First-principles data

At the r²SCAN shifted to the HSE06 gap level, Ca2HgAsP (Cmc21) shows a calculated absorption onset energy minus bandgap of 0.23 eV, an optical absorption edge at 10 μm⁻¹ (direct transitions only) of 2.00 eV, an α at 589 nm (direct transitions only) of 11 per μm and a theoretical maximum power conversion efficiency of a 0.5 μm thick solar cell from direct absorption of 27.1 %.
According to r²SCAN+U, Li2CeAmMo4O16 (P-4) has a magnetic moment at the Ce site of 0.89 μ_B and a magnetic moment at the Am site of 5.52 μ_B.
At the HSE06 level, CaCu2O3 (Pmmn) (-1% (001) biaxial strain) shows an electronic density of states near the Fermi level (within about 0.4 eV) of 0.196 states/eV per atom, a ΔE vs. the undeformed cell of 1.466 meV atom⁻¹ and an average in-plane normal stress (+ tensile, − compressive) of -1.945 GPa.
According to r²SCAN, K3ZrIr2O9 (P6_3/mmc) (absolute temperature 600 K) has a phonon thermal conductivity along the a axis of 1.9 W/m·K, a b-axis lattice thermal conductivity of 1.9 W/m·K and a κL,c of 2.3 W/m·K.
At the r²SCAN level, CaCm2H8 (Immm) shows a mean atoms-in-molecules (AIM) basin volume for Ca of 12.7 Å^3, a ⟨V_Bader⟩(Cm) of 18.2 Å^3 and a mean atoms-in-molecules (AIM) basin volume for H of 7.9 Å^3.
At the r²SCAN level, Mn2Ru (Fd-3m) shows a reflectance at 450 nm of 58 %, a reflectance at 550 nm of 59 %, a reflectance at 633 nm of 61 % and a reflectance at 650 nm of 60 %.
According to r²SCAN+rVV10, Sr (111) on an Al-ended 211 MAX-structured V2AlC (0001) substrate has a work of interfacial separation per unit area of 1.50 J/m², an interfacial work of adhesion (bounded above by 2γ of the metal) of 0.86 J/m², a wetting angle of 0 ° and a vertical distance across the interface of 2.82 Å.
At the r²SCAN level, Y3Pt2Au (P4/mmm) shows a shear modulus of 37.4 GPa, a modulus of elasticity of 101 GPa, a ν of 0.35, a crystallographic density Dx of 10.9 g/cm³, a B of 111 GPa and an AU of 0.02.
According to r²SCAN, Zr3O2 (R3m) has an E_form of -2.32 eV per atom.
At the a dielectric-dependent hybrid + SOC level, a β-Ga2O3/β-Al0.75In0.5Ga0.75O3 heterostructure, pseudomorphic on β-Al0.75In0.5Ga0.75O3(001) shows a conduction band offset (β-Al0.75In0.5Ga0.75O3 relative to β-Ga2O3) of 0.150 eV, a calculated bandgap of β-Ga2O3 of 4.797 eV and a calculated bandgap of β-Al0.75In0.5Ga0.75O3 of 4.942 eV.
At the r²SCAN level, Y2Ta3Si4 (P2_1/c) shows a reflectance at 450 nm of 45 %, a reflectance at 550 nm of 47 %, a reflectance at 633 nm of 49 % and a reflectance at 650 nm of 50 %.
At the r²SCAN+U+rVV10 shifted to the HSE06 gap level, Rb2WOCl5 (I4mm) shows an optical absorption edge at 1 μm⁻¹ (direct transitions only) of 3.12 eV, a calculated absorption onset energy minus bandgap of 0.40 eV, an optical absorption edge at 10 μm⁻¹ (direct transitions only) of 3.18 eV, an α at 589 nm (direct transitions only) of 0.00 per μm and a theoretical maximum power conversion efficiency of a 0.5 μm thick solar cell from direct absorption of 2.5 %.